DFT results

At the r²SCAN level, Mg7Se6Te in R3m shows a reciprocal of the direction-averaged inverse hole effective mass of 0.530 mₑ.